{"compound": "cubic lead magnesium tungstate", "method": "r²SCAN", "elastic constant C11 [GPa]": 237, "elastic constant C12 [GPa]": 102, "elastic constant C44 [GPa]": 74.9}